Simulation summary

| compound | space group | method | E_f [eV/atom] |
|---|---|---|---|
| TaMo3 | #71 | r²SCAN | -0.13 |